Calculated properties

Calculations on Tc3NiP4 (space group Pm) with r²SCAN yield an ε1 at 633 nm of 10 and an imaginary part of the dielectric function at 633 nm of 20. Calculations on β-SrSi2 (space group I41/amd) with r²SCAN yield an ε1 at 633 nm of -3.5 and an imaginary part of the dielectric function at 633 nm of 11. With r²SCAN, we obtain for SrYIn2 (space group P4/mmm) an ε1 at 633 nm of -2.8 and an imaginary part of the dielectric function at 633 nm of 26. Calculations on HfMo5 (space group Cmmm) with r²SCAN yield an ε1 at 633 nm of -1.6 and an imaginary part of the dielectric function at 633 nm of 29. With r²SCAN, we obtain for VPdAu (space group I4mm) an ε1 at 633 nm of 0.08 and an imaginary part of the dielectric function at 633 nm of 19. With r²SCAN, we obtain for VW4Cr3 (space group P4/mmm) an ε1 at 633 nm of 5.5 and an imaginary part of the dielectric function at 633 nm of 29. With r²SCAN, we obtain for YHfZr2N4 (space group R3m) an ε1 at 633 nm of -11 and an imaginary part of the dielectric function at 633 nm of 1.9. With r²SCAN+rVV10, we obtain for Sr3Ag2As4 (space group C2/m) an ε1 at 633 nm of 7.9 and an imaginary part of the dielectric function at 633 nm of 8.6.